DFT results

CuLaNi$_3$Zn [P2/m, #10]; r²SCAN; mean Bader effective charge Q$_B$ of La: 1.41 e; mean Bader effective charge Q$_B$ of Ni: -0.37 e; mean Bader effective charge Q$_B$ of Cu: -0.28 e; mean Bader effective charge Q$_B$ of Zn: -0.02 e
C$_{17}$H$_{20}$Br$_2$O [P2$_1$, #4]; r2SCAN+rVV10; mean Bader effective charge Q$_B$ of C: 0.05 e; mean Bader effective charge Q$_B$ of H: 0.03 e; mean Bader effective charge Q$_B$ of O: -1.19 e; mean Bader effective charge Q$_B$ of Br: -0.17 e
As$_2$Rh$_5$Y$_2$ [P4/mmm, #123]; r²SCAN; mean Bader effective charge Q$_B$ of Y: 1.79 e; mean Bader effective charge Q$_B$ of Rh: -0.62 e; mean Bader effective charge Q$_B$ of As: -0.24 e
Rb6HgS4 [P63mc]; r2SCAN+rVV10; mean Bader effective charge Q$_B$ of Rb: 0.78 e; mean Bader effective charge Q$_B$ of Hg: 0.42 e; mean Bader effective charge Q$_B$ of S: -1.27 e
Cs4RbNaBi2 [P-6m2]; r2SCAN+rVV10; mean Bader effective charge Q$_B$ of Cs: 0.62 e; mean Bader effective charge Q$_B$ of Rb: 0.65 e; mean Bader effective charge Q$_B$ of Na: 0.74 e; mean Bader effective charge Q$_B$ of Bi: -1.93 e
Ca$_2$N$_4$NpSc [P2/m, #10]; r²SCAN; mean Bader effective charge Q$_B$ of Ca: 1.45 e; mean Bader effective charge Q$_B$ of Sc: 1.91 e; mean Bader effective charge Q$_B$ of Np: 2.16 e; mean Bader effective charge Q$_B$ of N: -1.74 e
V12FeGa3 [Pmmm]; r²SCAN; mean Bader effective charge Q$_B$ of V: 0.41 e; mean Bader effective charge Q$_B$ of Fe: -1.37 e; mean Bader effective charge Q$_B$ of Ga: -1.18 e
C4H16N10O6Se [P-1]; r2SCAN+rVV10; mean Bader effective charge Q$_B$ of C: 1.73 e; mean Bader effective charge Q$_B$ of H: 0.55 e; mean Bader effective charge Q$_B$ of O: -1.18 e; mean Bader effective charge Q$_B$ of N: -1.16 e; mean Bader effective charge Q$_B$ of Se: 2.96 e